DFT-r2SCAN run on NbV₃Mo₂Si₂ [Pmm2, no. 25] finished: crystal density = 7.303 g/cm³, average nearest-neighbor distance ⟨d_NN⟩ = 2.467 angstrom, lattice parameter a = 4.791 angstrom, unit-cell parameter b = 4.894 angstrom, unit-cell edge length c = 4.789 angstrom, average distance between V and its 14 nearest neighbours = 2.803 angstrom
r2SCAN+rVV10 run on non-crystalline Ge₃₆Si₁₄Se₅₀ (remark: a learned potential made the glass) finished: volumetric mass density = 4.29 g/cm³
DFT-r2SCAN run on Li₂SnTeO₆ [Pnn2, no. 34] finished: powder d_eff = 0.88 pm/V, max. d_SHG (all polarizations parallel) = 1.43 pm/V, Miller's delta = 0.055 pm/V
DFT-PBEsol run on SrCaO2 [P-3m1] (remark: without LO-TO splitting) finished: highest phonon wavenumber at q = 0 (without LO–TO splitting) = 512 1/cm
r2SCAN+rVV10 run on Rb₂LiPS₄ [P1̄, no. 2] finished: per-atom electron population of the occupied Rb(4p) states = 6.0, centroid of the occupied Rb 4p PDOS (E_VBM = 0) = -10.05 eV, per-atom electron population of the occupied P(3p) states = 2.8, per-atom electron population of the occupied S(3p) states = 4.9, centroid of the occupied S 3p PDOS (E_VBM = 0) = -1.68 eV
DFT-r2SCAN run on ZrGa [I4₁/amd, no. 141] finished: magnetization M = 0.00 μ_B/atom
DFT-r2SCAN run on ordered Al₀.₇₅Ga₀.₂₅O [C2, no. 5] finished: highest phonon frequency at q = 0 for the cell used in the calculation = 734.1 1/cm, ΔE_mix vs. Immm GaO and Immm AlO = -32.39 meV atom⁻¹
DFT-PBEsol run on CsKGe₂F₆ [Pm, no. 6] finished: lowest optical phonon frequency at Γ (imaginary shown as negative) = 29.56 1/cm
DFT-r2SCAN run on Sr2Cu2S3 [C2/m] finished: K_0 = 40 GPa
DD-RSH-CAM run on wurtzite AlN [P63mc], Pd on Al's site finished: zero-phonon line energy E_ZPL for capture of an electron by the defect with charge 0 = 3.45 eV, relaxation energy for electron capture in charge state 0 = 0.62 eV, average phonon energy for electron capture in charge state 0 = 87 meV, lower-bound estimate of the Huang–Rhys parameter S for electron trapping in charge state 0 = 7.2, classical NMP barrier (e⁻ capture, initial charge state 0) = 3.23 eV, peak emission energy E_em for electron capture at charge 0 (if radiative) = 2.83 eV
DFT-r2SCAN run on Cr₃N₂ [R3̄m, no. 166] finished: magnetization M = 1.31 μ_B/atom
r2SCAN + SOC run on orthorhombic iron disilicide (remark: The undoped crystal's own electrons and holes change the coefficient by 10 μV/K or more up to 10¹⁹ per cm³ at 900 K, and the second set's often at heavier doping and lower temperature too. Those values hang on the gap, and on giving electrons and holes the same relaxation time. HSE06 gives these bands a gap of 1.60 eV) finished: intrinsic conductivity per unit relaxation time (σ/τ) at T = 600 K = 0.0011 ×10¹⁸ per Ω m s, intrinsic conductivity per unit relaxation time (σ/τ) at T = 900 K = 0.039 ×10¹⁸ per Ω m s
r2SCAN+rVV10 with HSE06 band edges run on In(101) on ThO2(110) (fluorite structure) finished: barrier height Φ_Bn = 2.17 eV
r2SCAN+rVV10 run on KAgCmTe₃ [Cmcm, no. 63] finished: Cm-site μ_spin magnitude (incl. SO coupling) = 6.64 μ_B
r2SCAN+rVV10 run on non-crystalline Al₀.₆₈Mg₀.₃₂O₁.₀₂₅N₀.₂₁ (remark: a learned potential made the glass) finished: mass per unit volume = 2.970 g/cm³, Young's modulus = 145.616 GPa, average cation coordination number = 4.335, average bond length d_avg = 1.887 angstrom, formation energy per atom = -2.785 eV atom⁻¹
r2SCAN+U run on BaMo(AsO₄)₂ [P3̄, no. 147] finished: E(VB) − E(VB−1) in the spin channel of the valence-band maximum = 0.03 eV
r2SCAN+rVV10 run on CaZn₂Si₂ [I4/mmm, no. 139] finished: ΔH_f = -0.34 eV atom⁻¹
DFT-r2SCAN run on Ta₂Be (332) [I4/mcm, no. 140] finished: work function φ = 4.37 eV
r2SCAN+U run on CsNiAsF₆ [C2, no. 5] finished: electron mass parallel to the b-axis = 10 m₀, conduction-band effective mass 2° off the bc-plane normal = 19 m₀
r2SCAN+rVV10 run on CdSn₀.₅Si₀.₅P₂ [I4̄2d, no. 122], chemically disordered alloy finished: E_mix = 13.0 meV atom⁻¹, interaction parameter Ω = 0.208 eV per shared site, crystal density = 4.46 g/cm³, excess volume over the linear Vegard interpolation between end members = -0.1 %
DFT-r2SCAN run on MnNi2CuN [P4/mmm] finished: magnetization M = 0.00 μ_B/atom
DFT-r2SCAN run on BaCaCu₂Si₂ [P3̄m1, no. 164] finished: C_abs/V of a small sphere in water (400–700 nm) = 36 μm²/μm³, C_abs/V of a small sphere in water (700–1350 nm) = 4.8 μm²/μm³
DFT (LDA) run on Ba₂SnS₃ [P3̄m1, no. 164] finished: θ_D from the mean sound velocity = 259.0 K
r2SCAN+U run on Sr₄FeIrO₈ [Cmmm, no. 65] finished: density of electronic states at ε_F = 0.39 per eV per atom